Simulation summary

[r2SCAN] La3Ga (Pm-3m, no. 221): electron-phonon coupling parameter λep = 3.80, Σλ_ν/λ for the three lowest phonon branches (ν = 1–3) = 51 %, superconducting Tc = 16 K, anisotropic Tc = 16 K, superconducting transition temperature from the McMillan formula = 11 K, Tc (Allen-Dynes) = 16 K; vs observed: superconducting temperature = 5.84 K (Cu3Au type)